Calculated properties

TiHfIn (space group P4/nmm) by PBEsol+DMFT → largest screened d-shell local moment in the paramagnetic phase 0.257 Bohr magnetons, instantaneous d-shell moment (maximum over sites) 1.651 Bohr magnetons, mass enhancement m*/m 1.159
Ni3N (space group P6322), -1.2% biaxial strain in the (10-10) plane by PBEsol+DMFT → largest screened d-shell local moment in the paramagnetic phase 0.085 Bohr magnetons, instantaneous d-shell moment (maximum over sites) 1.072 Bohr magnetons, mass enhancement m*/m 1.523
cubic CsMnCl3, Bi substituting for Mn, 1 in 8 by PBEsol+DMFT → largest screened d-shell local moment in the paramagnetic phase 4.872 Bohr magnetons, instantaneous d-shell moment (maximum over sites) 4.885 Bohr magnetons
MnIrCoSn (space group F-43m), +2% uniaxial strain along [110] by PBEsol+DMFT → largest screened d-shell local moment in the paramagnetic phase 3.712 Bohr magnetons, instantaneous d-shell moment (maximum over sites) 3.842 Bohr magnetons
Zr2CrMnCo2 (space group Cmcm), -1.5% biaxial strain in the (100) plane by PBEsol+DMFT → largest screened d-shell local moment in the paramagnetic phase 0.966 Bohr magnetons, instantaneous d-shell moment (maximum over sites) 2.208 Bohr magnetons, mass enhancement m*/m 1.596
CrPt3 (space group I4/mmm) by PBEsol+DMFT → largest screened d-shell local moment in the paramagnetic phase 3.161 Bohr magnetons, instantaneous d-shell moment (maximum over sites) 3.518 Bohr magnetons
C14H24N2NiO15P4 (space group C2/c), at 1 GPa by PBEsol+DMFT → largest screened d-shell local moment in the paramagnetic phase 1.839 Bohr magnetons, instantaneous d-shell moment (maximum over sites) 1.885 Bohr magnetons
CrHfAs2 (space group P-3m1), +2% biaxial strain in the (0001) plane, other dimensions held by PBEsol+DMFT → largest screened d-shell local moment in the paramagnetic phase 3.430 Bohr magnetons, instantaneous d-shell moment (maximum over sites) 3.658 Bohr magnetons
MoCrGaC (space group P-3m1) by PBEsol+DMFT → largest screened d-shell local moment in the paramagnetic phase 0.434 Bohr magnetons, instantaneous d-shell moment (maximum over sites) 1.981 Bohr magnetons, mass enhancement m*/m 1.279
orthorhombic CrB by PBEsol+DMFT → largest screened d-shell local moment in the paramagnetic phase 0.216 Bohr magnetons, instantaneous d-shell moment (maximum over sites) 1.873 Bohr magnetons, mass enhancement m*/m 1.258
Cr6FeCo5 (space group Immm) by PBEsol+DMFT → largest screened d-shell local moment in the paramagnetic phase 1.658 Bohr magnetons, instantaneous d-shell moment (maximum over sites) 2.587 Bohr magnetons, mass enhancement m*/m 3.124